RbCeS2 (rubidium cerium sulfide) [No. 166] | r²SCAN+rVV10 | effective hole mass parallel to the ab plane: 23 m_e
C28H24N2O4S4 [No. 2] | r²SCAN+rVV10 | hole effective mass mh* at 3° from [100]: 5.6 m_e
Cs2BeBr4 [Pnma] | r²SCAN+rVV10 | hole mass along the b-axis: 2.9 m_e | hole effective mass along the c axis: 3.5 m_e | a-axis hole effective mass: 6.5 m_e
Bi11Co2O20 (bismuth cobalt oxide) [No. 1] | r²SCAN+U | hole eff. mass (6° from ab-plane normal): 1.1 m_e | hole eff. mass (22° from [110]): 1.8 m_e | hole effective mass mh* at 15° from [100]: 3.0 m_e
H4K2O6Os [No. 139] | r2SCAN | effective hole mass parallel to the ab plane: 2.6 m_e
ScAsS [Pnma] | r2SCAN | a-axis hole effective mass: 0.35 m_e | hole effective mass along the c axis: 0.51 m_e | hole mass along the b-axis: 0.55 m_e
CrO24P6Ti5 [No. 1] | r²SCAN+U | hole eff. mass (2° from [111]): 5.7 m_e | hole eff. mass (18° from [1−10]): 28 m_e | hole eff. mass (12° from [01−1]): 36 m_e
Rb3Ca2PuO6 [C2/m] | r2SCAN | hole mass along the b-axis: 8.3 m_e | mh at 10° to the (100) plane normal: 17 m_e | effective mass of holes at 10° to the c-axis: 43 m_e
Br2CaFRb [No. 123] | r²SCAN+rVV10 | effective hole mass parallel to the ab plane: 2.3 m_e | hole effective mass along the c axis: 1.2 m_e
GdHS [No. 194] | r2SCAN | effective hole mass parallel to the ab plane: 0.25 m_e | hole effective mass along the c axis: 4.1 m_e
CsAuTe (cesium gold telluride) [No. 51] | r²SCAN+rVV10 | hole mass along the b-axis: 0.59 m_e | a-axis hole effective mass: 0.84 m_e | hole effective mass along the c axis: 0.94 m_e
F6H3OV [No. 2] | r²SCAN+rVV10 | hole eff. mass (15° from [111]): 5.4 m_e | hole eff. mass (24° from [1−1−1]): 13 m_e
Mo2O9SbTm [No. 15] | r2SCAN | hole effective mass mh* at 7° from [100]: 6.8 m_e | hole eff. mass (7° from ab-plane normal): 19 m_e
Li2B4O7 [I41cd] | r2SCAN | effective hole mass parallel to the ab plane: 6.7 m_e | hole effective mass along the c axis: 20 m_e
RbCrO3Cl [P21/c] | r2SCAN | hole effective mass along the c axis: 4.1 m_e | hole mass along the b-axis: 34 m_e
Al3Ca3NbO14Si2 [No. 150] | r2SCAN | effective hole mass parallel to the ab plane: 12 m_e | hole effective mass along the c axis: 2.6 m_e
Ba2LaO6Sb [No. 148] | r2SCAN | effective hole mass parallel to the ab plane: 4.6 m_e | hole effective mass along the c axis: 4.5 m_e
CrS3Sb [No. 62] | r²SCAN+rVV10 | a-axis hole effective mass: 0.57 m_e | hole mass along the b-axis: 0.81 m_e | hole effective mass along the c axis: 1.6 m_e
YAuS2 (yttrium gold sulfide) [No. 166] | r²SCAN+rVV10 | effective hole mass parallel to the ab plane: 0.75 m_e | hole effective mass along the c axis: 0.39 m_e
C12H16ClN3O2S [No. 2] | r²SCAN+rVV10 | hole eff. mass (20° from ab-plane normal): 1.3 m_e | hole eff. mass (24° from [1−10]): 4.8 m_e | mh at 17° to the (100) plane normal: 12 m_e
Y4MgMn3O12 (yttrium magnesium manganese oxide) [No. 2] | r²SCAN+U | hole eff. mass (4° from [110]): 0.61 m_e | hole eff. mass (6° from ab-plane normal): 1.1 m_e | hole eff. mass (8° from [1−10]): 3.1 m_e
BrPaSSe [No. 156] | r²SCAN+rVV10 | effective hole mass parallel to the ab plane: 1.8 m_e | hole effective mass along the c axis: 1.6 m_e
Ca3SnCl8 (calcium tin chloride) [No. 166] | r²SCAN+rVV10 | effective hole mass parallel to the ab plane: 1.7 m_e | hole effective mass along the c axis: 3.6 m_e
Rb2Pa2S5 [Cmce] | r²SCAN+rVV10 | hole effective mass along the c axis: 3.1 m_e | hole mass along the b-axis: 3.1 m_e
BaLaAgSe2S [Cmcm] | r²SCAN+rVV10 | a-axis hole effective mass: 0.78 m_e | hole mass along the b-axis: 0.81 m_e | hole effective mass along the c axis: 2.3 m_e
Cd2Li2O6Te [No. 12] | r2SCAN | hole mass along the b-axis: 3.3 m_e | hole eff. mass (7° from [101]): 5.7 m_e | hole eff. mass (2° from [10−1]): 11 m_e
Hg3GeO4 [P1] | r²SCAN+rVV10 | hole eff. mass (8° from ab-plane normal): 0.99 m_e | hole eff. mass (11° from [110]): 1.2 m_e | hole eff. mass (12° from [1−10]): 4.3 m_e
Rb2LaGdO4 [P-3m1] | r2SCAN | effective hole mass parallel to the ab plane: 5.0 m_e
AsBrCF6NS3 [No. 2] | r²SCAN+rVV10 | hole effective mass mh* at 2° from [100]: 4.0 m_e | hole eff. mass (13° from [1−1−1]): 22 m_e
NaAcTc2O8 (sodium actinium technetium oxide) [No. 82] | r2SCAN | effective hole mass parallel to the ab plane: 9.7 m_e
C12H11N3O3 [No. 2] | r²SCAN+rVV10 | hole eff. mass (11° from [011]): 1.1 m_e | hole eff. mass (15° from [01−1]): 6.8 m_e | mh at 7° to the (100) plane normal: 21 m_e
Ba2O4Po [No. 139] | r2SCAN | effective hole mass parallel to the ab plane: 0.091 m_e